Formula; Space group; Case; Theory; Result
Pd2B; Pnnm; -; r²SCAN, from the Fermi surface; mean plasma frequency 5.87 eV
chalcopyrite InAgTe2; -; (110) surface, t_film = 4.5 Å; HSE06@PBE; surface electron affinity 3.56 eV